cubic Ag2F7Mg2 (Fd-3m, #227) by r2SCAN => free-carrier plasma frequency 0.48 eV, RMS Fermi velocity 0.73 ×10⁵ m/s, ρ_0 × λ 194 ×10⁻¹⁶ Ω m², spin polarization of the current -100 %
triclinic Ca(HSeO3)2·H2O (P-1, #2) by r2SCAN => RMS atomic displacement (Ca, a axis, 298 K) 0.098 Å, u_rms(Ca) along b at 298 K 0.091 Å, rms displacement of Ca along c at 298 K 0.103 Å, RMS atomic displacement (H, a axis, 298 K) 0.185 Å, u_rms(H) along b at 298 K 0.174 Å, rms displacement of H along c at 298 K 0.178 Å
Fe2Pt2PdMn3 (C2/m) by PET-OMat-S (machine-learned potential) => volume per atom 14 Å3/atom
O'-form phosphorus pentoxide, Cu interstitial by DD-RSH-CAM (remark: further charges may be stable) => double donor level (+2/+1) above E_v 4.42 eV, double donor level (+2/+1) below E_c 5.81 eV, transition level (+1/−1) above E_v 6.98 eV, transition level (+1/−1) below E_c 3.25 eV